Computed values

Crystal; Space group; System; Theory; Calculated energy gap [eV]
trigonal Ti₂Pt₃S₃Se₇; P3m1; at 1 GPa; HSE06+D3(BJ); 0.00